Simulation summary

Task: estimate the DFT-r2SCAN result for Cu4NiCo in Cm, no. 8.
Answer: unit cell volume 134.8 Å³ and number of formula units Z 2

Task: estimate the DFT-PBEsol result for CrTiC in R3m, no. 160.
Answer: unit cell volume (hexagonal axes, Z = 3) 99.87 Å³ and volume per atom 11.10 Å³

Q: What does AM05 give for BAl3P3Sb in Pmm2, no. 25?
A: The unit cell volume is 158.9 Å³, the number of atoms in the cell is 8 and the volume per atom is 19.86 Å³.

Q: What does EAM (force field) give for Zr2TiCo3Cu6 in Fmmm (remark: doubtful: it relaxed to a cell whose proportions differ from the given one's by over 8%)?
A: The unit-cell volume is 638.4 Å³ and the number of atoms in the cell is 48.

Q: What does r2SCAN+rVV10 give for BaKPo3 in Cmcm, no. 63?
A: The unit cell volume (20 atoms) is 882.0 Å³.

Task: estimate the DFT-r2SCAN result for Tm2S3 in P-62m, no. 189.
Answer: volume of the unit cell 145.2 Å³ and number of atoms in the cell 5

Task: estimate the PET-OMat-S (machine-learned potential) result for TiRu2AgAl2 in Cmmm.
Answer: volume of the unit cell 175.5 Å³ and number of atoms in the cell 12

Task: estimate the BEEF-vdW result for K2O in Pnma, no. 62.
Answer: volume of the unit cell 263.8 Å³ and number of formula units Z 4